At the r2SCAN meta-GGA level, tetralithium diphosphate (Li$_4$P$_2$O$_7$) (P$\bar{1}$) (at 600 K) shows a cubic forces at classical thermal displacements percent of harmonic of 20, a four phonon percent of heat carrying phonons scattering of 25 and a tunnelling percent of conductivity of 29.
At the HSE06+BSE level, BaMgO$_8$SSe (R3) (at 2.5 GPa) shows a binding energy of the lowest direct exciton of 2.032 eV, an energy of the lowest bright exciton of 5.694 eV and a refractive index at 589 nm with excitons of 1.758.
At the r2SCAN+U level, CoCs$_2$O$_3$ (Cmce) shows a rms displacement along one axis at 298 K (Cs) of 0.142 Å, a rms displacement along one axis at 298 K (Co) of 0.101 Å and a rms displacement along one axis at 298 K (O) of 0.133 Å.
At the r2SCAN+rVV10 level, CsCrP2O2Se4S (C2, #5) shows a formation energy of -0.76 eV per atom.
At the r2SCAN+rVV10 level, NiIn2Sn3 (I4cm) (no spin) shows a density of 7.36 g/cm³, a cohesive energy of 3.39 eV/atom and a states at Fermi level of 0.368 per eV per atom.
According to r2SCAN meta-GGA, GeSe$_8$V$_4$(0 0 1) surface (I$\bar{4}$m2) (top layer 4 Se, then 2 V) has a moment within spheres of topmost atoms (V) of 1.66 μB.
According to HSE06 hybrid DFT, P on Si's site in amorphous SiO2 (remark: this method missed its lab check; a learned potential made the glass; HSE06 spreads holes too much in silica; often inside a band) has a standard deviation over sites of the vertical level above valence band (charge 0 to -1) of 0.19 eV.
At the r2SCAN meta-GGA level, ScSe$_8$Y$_6$ (Fm$\bar{3}$m) shows a phonon-limited resistivity at 300 K of 38.0 μΩ cm.
According to r2SCAN+U, manganese dinitrate (Mn(NO$_3$)$_2$) (Pa$\bar{3}$) has a mean spins with what they induce (Mn) of 5 μB.
At the mBJ level, SiCO4 (P1) (remark: doubtful) shows a hole mass (harmonic mean over directions) of 5.657 m_e.
According to r2SCAN+rVV10, a-Ge-Te-As (39 at.% Te and 22 at.% As, balance Ge) (remark: a learned potential made the glass; this method failed its lab check; its conductivities tend to be low) has a Allen-Feldman thermal conductivity (100 K) of 0.148 W/(m K), a Allen-Feldman thermal conductivity (150 K) of 0.156 W/(m K), a Allen-Feldman thermal conductivity (200 K) of 0.159 W/(m K), a Allen-Feldman thermal conductivity (250 K) of 0.160 W/(m K), a Allen-Feldman thermal conductivity (400 K) of 0.162 W/(m K) and a Allen-Feldman thermal conductivity (500 K) of 0.163 W/(m K).
According to r2SCAN+rVV10, H$_6$I$_2$N$_2$Sr (C2/m) has a distance to the next valence band of 0.20 eV.
According to r2SCAN meta-GGA, Bi$_3$Pd$_4$ (I4/mmm) has a permittivity at 633 nm (ε1) of -12 and a permittivity at 633 nm (ε2) of 21.
According to r2SCAN meta-GGA, C$_4$SiTiV$_2$ (P3m1) (+0.75% uniaxial strain along [0001]) has a lowest optical phonon at the zone centre (negative if imaginary) of 102.2 cm⁻¹.
At the r2SCAN+rVV10 with HSE06 band edges level, Sr$_2$Nb$_2$O$_7$(010) (Cmc2$_1$) with a LaCd(110) (Pm$\bar{3}$m) overlayer (remark: this method failed a lab check: a barrier's change between two metals on one substrate) shows an electron barrier of -0.11 eV and a hole barrier of 4.16 eV.
According to WC, AgO$_3$Y (R$\bar{3}$c) has a density of states within about 0.2 eV of the Fermi level of 0.198 states/eV per atom.